First-principles data

Compound  Space group  Functional  Conduction-band Fröhlich electron–phonon coupling constant  Electron polaron stabilization energy [meV]  Conduction-band polaron mass [m_0]  Hole polaron coupling constant (Froehlich alpha)  Hole polaron stabilization energy [meV]  Polaron effective mass mp* (holes) [m_0]
Al2WO6  P42/mnm  DFT (r2SCAN)  2.23  217  1.7  2.69  265  2.9